First-principles data

Within DFT (r2SCAN), Ti<sub>3</sub>NiPd<sub>3</sub>As<sub>4</sub> [Pm] is found to have a V/N of 16.1 Å^3/atom.
Within r²SCAN + spin-orbit coupling, p-type carriers in YAsSe [Pnma] (remark: The undoped crystal's own electrons and holes change the coefficient by 10 μV/K or more up to 10¹⁹ per cm³ at 300 K, up to 10²⁰ at 600 K and up to 10²⁰ at 900 K, and the second set's often at heavier doping and lower temperature too. Those values, of which some even have their sign reversed, hang on the gap, and on giving electrons and holes the same relaxation time. r2SCAN usually makes a gap too narrow) is found to have a peak thermoelectric power factor per relaxation time at 300 K of 11 ×10¹⁰ W/(m K² s), a peak thermoelectric power factor per relaxation time at 600 K of 31 ×10¹⁰ W/(m K² s) and a peak thermoelectric power factor per relaxation time at 900 K of 49 ×10¹⁰ W/(m K² s).
Within DFT (r2SCAN), the (100) face of Zr<sub>8</sub>Pd<sub>3</sub>Zn [P4/mmm] (top layer Zr<sub>4</sub>PdZn, then Zr<sub>4</sub>Pd<sub>2</sub> and, on the other side, top layer Zr<sub>4</sub>Pd<sub>2</sub>, then Zr<sub>4</sub>PdZn) is found to have a mean surface energy γ of 1.98 J/m^2 and a mean tensile surface stress τ (in-plane average) of 2.1 N/m.
Within r²SCAN shifted to the HSE06 gap, YBi<sub>2</sub>O<sub>4</sub>Cl [P4/mmm] is found to have a long-wavelength refractive index of 2.21, a high-frequency dielectric constant of 4.90, a 589 nm refractive index of 2.30, an optical birefringence (λ → ∞) of 0.086, an optical birefringence at 589 nm of 0.080 and a direct absorption onset at α = 1 μm⁻¹ of 2.94 eV.
Within DFT (r2SCAN), vanadium dioxide(R) (+1.2% uniaxial strain parallel to [110]) is found to have a near-Fermi-level density of states (DOS, window half-width ≈ 0.2 eV) of 0.461 states/eV per atom, a DOS spin polarization near E<sub>F</sub> of 100 %, a max. atomic spin moment m<sub>s</sub> of 1.140 Bohr magnetons, an E<sub>strain</sub> of 1.909 meV per atom and a uniaxial stress (tension positive) of 5.475 GPa.
CH<sub>6</sub>Cl<sub>3</sub>HgN [P3<sub>2</sub>] was studied in r²SCAN+rVV10, where its shortest N–H distance equals 1.02 angstrom, its shortest H–C distance equals 1.09 angstrom, its shortest H–Cl distance equals 2.20 angstrom and its shortest Hg–Cl distance equals 2.37 angstrom.
Within rVV10, Ru4Pt2NiAl7 [C2/m] (remark: doubtful: it includes the strain energy of another functional's geometry) is found to have a heat of formation of -0.78 eV atom⁻¹.
C<sub>13</sub>H<sub>18</sub>O<sub>6</sub> [C2] was studied in r²SCAN+rVV10, where its electron effective mass equals 13.00 m0.
Within SevenNet-0 (machine-learned potential), Ti<sub>4</sub>CuAg [Cmmm] is found to have a softest optical mode frequency at q = 0 (negative if unstable) of 112.9 1/cm.
SrPtAl3 [I4mm] was studied in PET-OMAD-S (machine-learned potential), where its polycrystalline shear modulus in the Voigt-Reuss-Hill approximation equals 32.45 GPa, its VRH Young's modulus equals 84.83 GPa, its elastic tensor component C<sub>11</sub> equals 105.1 GPa, its elastic tensor component C<sub>12</sub> equals 42.90 GPa, its elastic tensor component C<sub>13</sub> equals 63.19 GPa and its elastic tensor component C<sub>33</sub> equals 120.5 GPa.
Within TASK, the (100) face of Hg<sub>2</sub>Zn<sub>3</sub>S<sub>2</sub>Te<sub>3</sub> [Imm2] (thickness t = 8.4 Å) is found to have a surface IP of 5.20 eV.
Within r²SCAN+rVV10, the (201) surface of Ba16CuZn3Ga4N16 [Pmmm] is found to have an E<sub>vac</sub> − E<sub>F</sub> of 1.85 eV.